LDA (VWN) run on ordered AlSb₀.₂₅P₀.₇₅ in P4̄3m (remark: doubtful: it includes the strain energy of another functional's geometry) finished: energy of mixing ΔE_mix (reference states: AlSb and AlP, both in space group F4̄3m) = 56.89 meV/atom